First-principles data

* Magnéli phase V₄O₇: rev-vdW-DF2 unit cell volume (Z = 2) 220.4 Å³
* TaAlCo3Cu [R3m]: r²SCAN conventional cell volume (hexagonal axes, Z = 3) 225.9 Å³